Simulation summary

compound & symmetry & theory & cell volume V [Å³] & number of formula units Z \\
\hline
Heusler Ni2MnSb & Fm-3m & PBE & 223.1 & 4 \\